r²SCAN predicts that Sr2AgAu7 (P-4m2) has a Sr-4d N(EF) per eV per Sr atom of 0.50, an Ag-4d N(EF) per eV per Ag atom of 0.067 and an Au-5d N(EF) per eV per Au atom of 0.095.
r²SCAN + SOC predicts that free holes in La2Cu2O2TeSe (P4mm) has a peak τ-scaled power factor σS²/τ at 300 K under the constraint abs(S) ≥ 100 μV K⁻¹ of 4.6 ×10¹⁰ W/(m K² s) and a peak τ-scaled power factor σS²/τ at 600 K under the constraint abs(S) ≥ 100 μV K⁻¹ of 16 ×10¹⁰ W/(m K² s).